DFT results

Formula & Symmetry & Theory & Result \\
\hline
tetragonal LaNiRhIn$_2$ & P4/nmm & DFT-r2SCAN & ρλ figure of merit along the worst transport axis 25.4 ×10⁻¹⁶ Ω m² \\
Bi(0001) deposited on AgScSe$_2$(10-10), fit 2 & - & r2SCAN+rVV10 & shortest interatomic distance across the interface 3.14 Å; interface dipole potential -0.750 eV \\